Within r2SCAN0, BiISe (Pnma, No. 62) is found to have a cell volume of 415.9 Å³, a number of formula units Z of 4 and a volume per atom of 34.66 Å³.
PbMgSe2 (Pmc21) was studied in DFT (PBEsol), where its cell volume equals 241.3 Å³ and its number of atoms in the cell equals 8.
Within SOGGA, BaHg₂ (Imma, No. 74) is found to have a cell volume (Z = 4) of 349.4 Å³ and a volume per atom of 29.11 Å³.
Within DFT (r2SCAN), AsIn₄NP₂ (P3m1, No. 156) is found to have a cell volume (8 atoms) of 189.6 Å³.
AlAs₂Ga₂N (Cm, No. 8) was studied in DFT (PBEsol), where its cell volume equals 225.4 Å³ and its number of atoms in the cell equals 12.
Within DFT (PBEsol), Ba2RuZnO6 (Fm-3m) (remark: not the ground state) is found to have a cell volume (40 atoms) of 514.4 Å³ and a volume per atom of 12.86 Å³.
Hg3ZnTe4 (R3m) was studied in DFT-LDA, where its cell volume (hexagonal axes) equals 771.8 Å³, its number of formula units Z equals 3 and its volume per atom equals 32.16 Å³.
Within hybrid DFT (HSE06), Au₃Mg (I4/mmm, No. 139) is found to have a cell volume of 139.2 Å³, a number of formula units Z of 2 and a volume per atom of 17.40 Å³.